Computed values

Within PBE+D3(BJ), cuprite (red copper oxide) is found to have a conventional cell volume of 78.13 Å³ and a number of atoms in the cell of 6.

Within DFT (r2SCAN), lutetium sesquisulfide (R-3, No. 148) is found to have a volume of the unit cell (hexagonal axes, 30 atoms) of 735.8 Å³ and a volume per atom of 24.53 Å³.

NaAgYInI6 (R3, No. 146) was studied in DFT (LDA), where its volume of the unit cell (hexagonal axes) equals 1076 Å³, its number of atoms in the cell equals 30 and its volume per atom equals 35.87 Å³.

Within DFT (r2SCAN), TaCoNi14 (Amm2, No. 38) is found to have a volume of the unit cell of 350.7 Å³, a number of atoms in the cell of 32 and a volume per atom of 10.96 Å³.

GaAlO3 (R32, No. 155) was studied in DFT-PBE, where its unit cell volume (hexagonal axes) equals 282.6 Å³ and its number of atoms in the cell equals 30.

TiNb11 (Cmmm) was studied in hybrid DFT (HSE06), where its unit-cell volume equals 426.4 Å³, its number of formula units Z equals 2 and its volume per atom equals 17.77 Å³.

Within DFT-PBEsol, FeAsSe (Pmn21, No. 31) is found to have a volume of the conventional unit cell of 93.12 Å³, a number of atoms in the cell of 6 and a volume per atom of 15.52 Å³.

Within DFT (r2SCAN), CaFe3Ni2 (P6/mmm, No. 191) is found to have a cell volume of 88.38 Å³ and a number of formula units Z of 1.